DFT results

With HSE06 + SOC, we obtain for electron carriers in tetragonal Pb3O4 a maximum S²σ/τ at 300 K of 2.4 ×10¹⁰ W/(m K² s), a maximum S²σ/τ at 600 K of 6.6 ×10¹⁰ W/(m K² s) and a maximum S²σ/τ at 900 K of 12 ×10¹⁰ W/(m K² s).
Calculations on electron carriers in In2GeTe (space group I-42d, no. 122) with r²SCAN + SOC (remark: The undoped crystal's own electrons and holes change the coefficient by 10 μV/K or more up to 10¹⁸ per cm³ at 600 K and up to 10¹⁸ at 900 K, and the second set's often at heavier doping and lower temperature too. Those values hang on the gap, and on giving electrons and holes the same relaxation time. r2SCAN usually makes a gap too narrow. HSE06 gives these bands a gap of 0.36 eV) yield a (S²σ/τ)_max at T = 600 K subject to abs(S) ≥ 100 μV/K of 1.4 ×10¹⁰ W/(m K² s) and a (S²σ/τ)_max at T = 900 K subject to abs(S) ≥ 100 μV/K of 3.2 ×10¹⁰ W/(m K² s).
With r²SCAN + SOC, we obtain for electron carriers in Ba3SrZn2W2O12 (space group R3m, no. 160) a maximum S²σ/τ at 300 K of 17 ×10¹⁰ W/(m K² s), a maximum S²σ/τ at 600 K of 26 ×10¹⁰ W/(m K² s) and a maximum S²σ/τ at 900 K of 27 ×10¹⁰ W/(m K² s).
With r²SCAN + SOC, we obtain for holes in Sc4O4Se3 (space group Amm2, no. 38) (remark: The undoped crystal's own electrons and holes change the coefficient by 10 μV/K or more up to 10¹⁸ per cm³ at 900 K, and the second set's often at heavier doping and lower temperature too. Those values hang on the gap, and on giving electrons and holes the same relaxation time. r2SCAN usually makes a gap too narrow. HSE06 gives these bands a gap of 1.39 eV) a maximum S²σ/τ at 300 K of 32 ×10¹⁰ W/(m K² s), a maximum S²σ/τ at 600 K of 73 ×10¹⁰ W/(m K² s) and a maximum S²σ/τ at 900 K of 120 ×10¹⁰ W/(m K² s).
Calculations on electron carriers in Cu4Mo5O17 (space group P-1, no. 2) with r²SCAN + SOC (remark: The undoped crystal's own electrons and holes change the coefficient by 10 μV/K or more up to 10¹⁸ per cm³ at 600 K and up to 10¹⁹ at 900 K, and the second set's often at heavier doping and lower temperature too. Those values hang on the gap, and on giving electrons and holes the same relaxation time. r2SCAN usually makes a gap too narrow. HSE06 gives these bands a gap of 1.66 eV; The electrons are so heavy that they may hop rather than move in bands, which the calculation assumes) yield a maximum S²σ/τ at 300 K of 4.1 ×10¹⁰ W/(m K² s), a maximum S²σ/τ at 600 K of 4.5 ×10¹⁰ W/(m K² s) and a maximum S²σ/τ at 900 K of 5.1 ×10¹⁰ W/(m K² s).
Calculations on electrons in AuSiP (space group R3m) with r²SCAN + SOC (remark: The undoped crystal's own electrons and holes change the coefficient by 10 μV/K or more up to 10¹⁸ per cm³ at 900 K, and the second set's often at heavier doping and lower temperature too. Those values hang on the gap, and on giving electrons and holes the same relaxation time. r2SCAN usually makes a gap too narrow. HSE06 gives these bands a gap of 1.34 eV) yield a (S²σ/τ)_max at T = 300 K subject to abs(S) ≥ 100 μV/K of 9.4 ×10¹⁰ W/(m K² s).
With HSE06 + SOC, we obtain for holes in h-BN (space group P63/mmc, no. 194) a maximum S²σ/τ at 300 K of 35 ×10¹⁰ W/(m K² s), a maximum S²σ/τ at 600 K of 73 ×10¹⁰ W/(m K² s) and a maximum S²σ/τ at 900 K of 110 ×10¹⁰ W/(m K² s).
Calculations on holes in Dion–Jacobson layered perovskite CsSr2Nb3O10 with r²SCAN + SOC yield a maximum S²σ/τ at 300 K of 20 ×10¹⁰ W/(m K² s), a maximum S²σ/τ at 600 K of 37 ×10¹⁰ W/(m K² s) and a maximum S²σ/τ at 900 K of 46 ×10¹⁰ W/(m K² s).
With r²SCAN + SOC, we obtain for holes in Pt4SeS3 (space group P-4m2) (remark: The undoped crystal's own electrons and holes change the coefficient by 10 μV/K or more up to 10¹⁸ per cm³ at 600 K and up to 10¹⁹ at 900 K, and the second set's often at heavier doping and lower temperature too. Those values hang on the gap, and on giving electrons and holes the same relaxation time. r2SCAN usually makes a gap too narrow. HSE06 gives these bands a gap of 1.44 eV) a (S²σ/τ)_max at T = 300 K subject to abs(S) ≥ 100 μV/K of 20 ×10¹⁰ W/(m K² s).
Calculations on electron carriers in LuCuO2 (space group P63/mmc, no. 194) with HSE06 + SOC yield a maximum S²σ/τ at 600 K of 38 ×10¹⁰ W/(m K² s) and a maximum S²σ/τ at 900 K of 64 ×10¹⁰ W/(m K² s).
With HSE06 + SOC, we obtain for electron carriers in defect chalcopyrite HgGa2Se4 a maximum S²σ/τ at 300 K of 1.6 ×10¹⁰ W/(m K² s), a maximum S²σ/τ at 600 K of 4.6 ×10¹⁰ W/(m K² s) and a maximum S²σ/τ at 900 K of 12 ×10¹⁰ W/(m K² s).
Calculations on holes in CTGS (Ca3Ga3TaSi2O14) with HSE06 + SOC (remark: The holes are so heavy that they may hop rather than move in bands, which the calculation assumes) yield a maximum S²σ/τ at 300 K of 16 ×10¹⁰ W/(m K² s), a maximum S²σ/τ at 600 K of 16 ×10¹⁰ W/(m K² s) and a maximum S²σ/τ at 900 K of 15 ×10¹⁰ W/(m K² s).